Calculated properties

Calculations on ZnN6 (P21/c) (-1.5% uniaxial strain along [010]) with r2SCAN+D3(BJ) yield a lowest optical phonon at the zone centre (negative if imaginary) of 35.00 cm⁻¹.
Calculations on silicon monosulfide (Cmc2₁) (+3% biaxial strain parallel to (010)) with rVV10 yield a lowest optical phonon at the zone centre (negative if imaginary) of 29.50 cm⁻¹.
With r²SCAN, we obtain for silver aluminum selenide (P4₂/m) a lowest optical phonon at the zone centre (negative if imaginary) of 32.80 cm⁻¹.
With rVV10, we obtain for SnWMoS6 (Cm) a lowest optical phonon at the zone centre (negative if imaginary) of 38.10 cm⁻¹.
Calculations on AgIrRu₄ (P3m1) with MACE-MPA-0 (machine-learned potential) yield a lowest optical phonon at the zone centre (negative if imaginary) of 53.31 cm⁻¹.
Calculations on In₂O₆TiZn (R3) with r²SCAN yield a lowest optical phonon at the zone centre (negative if imaginary) of 96.07 cm⁻¹, a mean electronic relative permittivity of 4.830, a long-wavelength refractive index (mean over directions) of 2.198 and a birefringence (extraordinary less ordinary index) of -0.114.
With r2SCAN+D4, we obtain for AsBe₄Na₄P₃ (I4mm) (3 GPa) a lowest optical phonon at the zone centre (negative if imaginary) of 147.2 cm⁻¹, a mean electronic relative permittivity of 6.807 and a long-wavelength refractive index (mean over directions) of 2.609.
Calculations on AlMo₃PtTi₃ (R3) with GGA-PBEsol yield a lowest optical phonon at the zone centre (negative if imaginary) of 118.7 cm⁻¹, a resistivity from phonons at 300 K (in the basal plane) of 140.4 μΩ cm, a resistivity from phonons at 300 K (along c) of 119.8 μΩ cm, an electron-phonon coupling constant λ of 0.551 and an electrons' mean free path at 300 K of 1.728 nm.
Calculations on rock-salt InSe (Fm-3m) (+2% uniaxial strain along [001]) with rev-vdW-DF2 yield a lowest optical phonon at the zone centre (negative if imaginary) of 67.58 cm⁻¹.
With DFT-LDA, we obtain for MgPd2Ga (P4/mmm) a lowest optical phonon at the zone centre (negative if imaginary) of 118.5 cm⁻¹.
With rVV10, we obtain for S₂Se₄Sn₂Ti (P3m1) a lowest optical phonon at the zone centre (negative if imaginary) of -60.82 cm⁻¹.
With HSE, we obtain for chalcopyrite copper aluminum disulfide (I4̄2d) (-3% biaxial strain parallel to (110)) a lowest optical phonon at the zone centre (negative if imaginary) of 73.11 cm⁻¹.
With PET-MAD-S 1.6 (machine-learned potential), we obtain for Sn4SSe2Te (P2/m) a lowest optical phonon at the zone centre (negative if imaginary) of -98.40 cm⁻¹.
With r²SCAN, we obtain for Mg2Y (Fd-3m) a lowest optical phonon at the zone centre (negative if imaginary) of 101.7 cm⁻¹.
Calculations on lithium monoboride (P6₃/mmc) (lattice fixed to that of IrB) with HSE yield a lowest optical phonon at the zone centre (negative if imaginary) of -524.6 cm⁻¹.
Calculations on YScB4 (P6/mmm) with HSE12 yield a lowest optical phonon at the zone centre (negative if imaginary) of 222.2 cm⁻¹.
Calculations on TiAu2 (I4/mmm) (+2.4% uniaxial strain along [100], other dimensions held) with MACE-MPA-0 (machine-learned potential) yield a lowest optical phonon at the zone centre (negative if imaginary) of 105.0 cm⁻¹.
With PET-OMat-S (machine-learned potential), we obtain for AlIrMoRh (Pmmm) a lowest optical phonon at the zone centre (negative if imaginary) of -74.88 cm⁻¹.
Calculations on GaO₃Pb (P3̄1m) with GGA-PBEsol yield a lowest optical phonon at the zone centre (negative if imaginary) of 52.09 cm⁻¹.
With r²SCAN, we obtain for ordered InP₀.₄As₀.₆ (I4̄m2) a lowest optical phonon at the zone centre (negative if imaginary) of 46.28 cm⁻¹.
With AM05, we obtain for AuNi₂Sn (Fm3̄m) a lowest optical phonon at the zone centre (negative if imaginary) of 136.8 cm⁻¹.
Calculations on Ba2FeTaO6 (Fm-3m) with r²SCAN (remark: not the ground state) yield a lowest optical phonon at the zone centre (negative if imaginary) of 125.8 cm⁻¹.
Calculations on ordered Cd₀.₂₅Zn₀.₇₅Se (R3m) (-2.4% biaxial strain parallel to (112̄0)) with PET-OMAD-S (machine-learned potential) yield a lowest optical phonon at the zone centre (negative if imaginary) of 30.38 cm⁻¹.
With GGA-PBEsol, we obtain for ordered Sn₀.₉Si₀.₁ (R3m) (+2% biaxial strain parallel to (0001)) a lowest optical phonon at the zone centre (negative if imaginary) of 25.93 cm⁻¹.
Calculations on Cs3RbI4 (Cmmm) with PET-OMat-S (machine-learned potential) yield a lowest optical phonon at the zone centre (negative if imaginary) of 20.04 cm⁻¹.
With PET-OMAD-S (machine-learned potential), we obtain for BrClCs₄H₂ (P2/m) (6 GPa) a lowest optical phonon at the zone centre (negative if imaginary) of -27.76 cm⁻¹.
With r2SCAN+D3(BJ), we obtain for Hf2GeS4Se2 (Cm) a lowest optical phonon at the zone centre (negative if imaginary) of 57.45 cm⁻¹.
With PET-OMat-S (machine-learned potential), we obtain for CuIrNbW (Pmm2) a lowest optical phonon at the zone centre (negative if imaginary) of 80.82 cm⁻¹.
With GGA-PBEsol, we obtain for As₂CaLaPd₂ (P3̄m1) (+3.6% axial strain along [112̄0] at fixed cross-section) a lowest optical phonon at the zone centre (negative if imaginary) of 62.07 cm⁻¹.
With GGA-PBEsol, we obtain for FeNaP (P4/nmm) a lowest optical phonon at the zone centre (negative if imaginary) of 164.8 cm⁻¹.
With HSE, we obtain for AgLaPt₂Tl₂ (Cccm) a lowest optical phonon at the zone centre (negative if imaginary) of -60.36 cm⁻¹.
With GGA-PBEsol, we obtain for I₃Li₂Tl (P4̄m2) (2 GPa) a lowest optical phonon at the zone centre (negative if imaginary) of 19.90 cm⁻¹, a mean electronic relative permittivity of 4.787, a long-wavelength refractive index (mean over directions) of 2.188 and a birefringence (extraordinary less ordinary index) of -0.102.